Simulation summary

vdW-DF-cx gives ZrCl4 (zirconium tetrachloride) in P2/c a unit-cell volume of 271.9 Å³, a number of formula units Z of 2 and a volume per atom of 27.19 Å³.
MACE-MPA-0+D3(BJ) (machine-learned potential) predicts that MoSSe in P6_3mc has a volume of the unit cell of 112.9 Å³ and a number of atoms in the cell of 6.
DFT (r2SCAN) predicts that Pd6TiTe in P4/mmm has a unit cell volume of 126.5 Å³, a number of formula units Z of 1 and a volume per atom of 15.81 Å³.
DFT (PBEsol) predicts that V2ZrC2 in R-3m has a cell volume (hexagonal axes, 15 atoms) of 173.3 Å³.
DFT (r2SCAN) gives MgAl2TeO6 in C2/c a cell volume V of 460.8 Å³ and a number of formula units Z of 4.
SevenNet-0 (machine-learned potential) predicts that SnHfPb2O6 in I4mm has a volume of the conventional unit cell of 286.5 Å³ and a number of atoms in the cell of 20.
DFT (r2SCAN) predicts that AlGa3Ni3 in R3m has a unit cell volume (hexagonal axes) of 273.4 Å³, a number of formula units Z of 3 and a volume per atom of 13.02 Å³.
DFT (PBE) predicts that Co3Ta2Ge in P6_3/mmc has a unit cell volume (Z = 2) of 158.2 Å³ and a volume per atom of 13.18 Å³.
rVV10 gives CeTl2P2S7 in P2_1/c a volume of the conventional unit cell of 1230 Å³ and a number of atoms in the cell of 48.
DFT (r2SCAN) predicts that inverse perovskite AlTi3N has a conventional cell volume (5 atoms) of 69.45 Å³.
DFT (PBEsol) predicts that Ga3Ir7 in C2/m has a volume of the unit cell (20 atoms) of 283.9 Å³ and a volume per atom of 14.20 Å³.
hybrid DFT (HSE06) predicts that In4NAs3 in Cm has a unit cell volume of 394.2 Å³ and a number of formula units Z of 2.
DFT (PBEsol) gives sulvanite-type Cu3TaS4 in P-43m a unit cell volume of 160.7 Å³, a number of formula units Z of 1 and a volume per atom of 20.09 Å³.
DFT (r2SCAN) predicts that ScBeZnMgLiSe5 in Pc has a unit cell volume of 820.4 Å³ and a number of atoms in the cell of 40.
DFT (r2SCAN) predicts that Fe3TiHfAs2 in R3m has a conventional cell volume (hexagonal axes) of 284.0 Å³ and a number of atoms in the cell of 21.
DFT (PBEsol) gives CoNi2Pd2Cu3 in P4mm a unit-cell volume (8 atoms) of 95.08 Å³.